Computed values

- LaVO4 (space group I41/a): DFT (PBEsol) volume of the unit cell 316.4 Å³, number of formula units Z 4
- In2Al5GaTe4S4 (space group Cm): r²SCAN+D3(BJ) conventional cell volume 863.5 Å³, number of atoms in the cell 32, volume per atom 26.98 Å³
- NiMg4O5 (space group P63/mmc): r²SCAN+U volume of the conventional unit cell (40 atoms) 371.2 Å³
- Hg2CdZn3O6 (space group Cm): MACE-MPA-0 (machine-learned potential) unit cell volume (Z = 2) 325.2 Å³
- Pb2CdMgO6 (space group R3): DFT (PBE) unit cell volume (hexagonal axes) 404.6 Å³, number of formula units Z 3
- In2PdLa5 (space group Pbam): DFT (r2SCAN) unit cell volume (16 atoms) 511.7 Å³
- SnLi2GeAs2 (space group P1): DFT (PBEsol) volume of the unit cell 120.3 Å³, number of formula units Z 1, volume per atom 20.05 Å³
- TaTiBa2O6 (space group Fm-3m): DFT (PBEsol) unit-cell volume (40 atoms) 521.7 Å³